DFT results

Task: estimate the rVV10 result for MoVS2Se2 (space group P-6m2).
Answer: volume of the conventional unit cell 117.3 Å³, number of atoms in the cell 6 and volume per atom 19.55 Å³

Task: estimate the MACE-MPA-0 (machine-learned potential) result for La2Zn2GeSn (space group P-6m2).
Answer: volume of the unit cell (6 atoms) 150.3 Å³